DFT results

crystal	symmetry	functional	result
Mo2NbW	Fm-3m, #225	PBEsol	unit-cell volume 254.0 Å³; number of formula units Z 4
ClISSn2	Pnma, #62	r2SCAN	unit-cell volume (20 atoms) 652.8 Å³